Cu2Pt3 [R-3m] | DFT (PBEsol) | D(E) averaged from about 0.2 eV below to about 0.2 eV above EF: 0.886 states/eV per atom | isotropic shear modulus μ (Hill approximation): 80.07 GPa | Hill-averaged Young's modulus: 216.0 GPa | elastic constant C11: 409.1 GPa | elastic constant C12: 177.4 GPa | elastic constant C13: 157.5 GPa
CaBi2Se2F4 [I4/mmm] | DFT (r2SCAN) | theoretical density: 7.29 g/cm3 | signed distance to the hull of all other phases (positive above): 63 meV per atom | cohesive energy: 3.96 eV/atom
LuSn2 [Cmcm] | DFT (r2SCAN) | mean atomic volume: 25.0 Å³/atom
α-Li2O | DFT (LDA) | lattice parameter along the a axis: 4.493 Å; vs experiment: a = 4.619 Å (antifluorite)